Calculated properties

At the GGA-PBEsol level, VPd₂Zn (space group Fmmm) shows a bulk modulus K of 179 GPa.

At the WC level, bromine at the sulfur position (Br(S)) in FeRh₂S₄ (space group I4₁/amd) (substitution level 1/16) shows a density of states N(E) averaged over approximately E_F ± 0.4 eV of 0.543 states/eV per atom and a largest single-site spin moment (m_max) of 1.652 Bohr magnetons.

At the DD-RSH-CAM level, an interstitial molybdenum atom (Moᵢ) in C-type Sc₂O₃ (remark: further charges may be stable) shows an ε(3+/2+) − E_v of 3.86 eV, an E_c − ε(3+/2+) of 3.42 eV, an ε(2+/1+) − E_v of 4.01 eV, an E_c − ε(2+/1+) of 3.28 eV, an ε(1+/0) − E_v of 5.34 eV and an E_c − ε(1+/0) of 1.94 eV.

According to r²SCAN, half-Heusler LuPdSb has a bulk modulus K of 102 GPa.

At the HSE level, the (010) surface of Sr4Hf3SnO12 (space group P-1) (ending in 2 O over Sr2HfSnO2, from the bulk band edges) shows a surface EA of 1.50 eV.

At the r²SCAN level, Ni₉Ir₂Zn (space group P3̄m1) shows an average volume per atom of 11.5 Å3/atom.

According to r²SCAN, HfZr₂Zn₆ (space group P6/mmm) has a D(E_F) with spin-orbit interaction of 0.66 per eV per atom and a cohesive energy per atom with spin-orbit coupling (SOC) of 3.22 eV per atom.

At the r²SCAN level, a neutral nickel vacancy (V(Ni)) in Heusler ScNi₂Sn (Ni-rich regime) shows a formation energy before relaxation of 0.19 eV and a net moment change of 0.0 Bohr magnetons.